First-principles data

Crystal & Symmetry & Functional & Remark & Result \\
\hline
Cl1 In1 & No. 63 & GGA-PBEsol & - & unit cell volume 220.6 Å³; number of formula units Z 4 \\
Mo2 O11 Pa2 & No. 35 & r²SCAN & - & volume of the conventional unit cell 697.5 Å³; number of atoms in the cell 30; volume per atom 23.25 Å³ \\
GaAlSi2C2N2 & Pm & r²SCAN & - & unit cell volume 84.48 Å³; number of formula units Z 1 \\
Al1 Nb1 O4 & No. 109 & SOGGA & - & conventional cell volume (24 atoms) 245.7 Å³; volume per atom 10.24 Å³ \\
Mn3(BO3)2 & C2/m & r2SCAN+U & - & volume of the unit cell (22 atoms) 237.8 Å³; volume per atom 10.81 Å³ \\
AgFe2SbTe4 & Fmm2 & SevenNet-l3i5 (machine-learned potential) & not the ground state; doubtful: it relaxed to a cell whose proportions differ from the given one's by over 8% & unit cell volume 895.8 Å³; number of formula units Z 4; volume per atom 27.99 Å³ \\
As2 O1 Yb4 & No. 139 & r²SCAN & - & cell volume V (14 atoms) 299.4 Å³ \\
Cu2 Ti1 Zn1 & No. 123 & BEEF-vdW & doubtful: it relaxed to a cell whose proportions differ from the given one's by over 8% & volume of the conventional unit cell 56.01 Å³; number of formula units Z 1; volume per atom 14.00 Å³ \\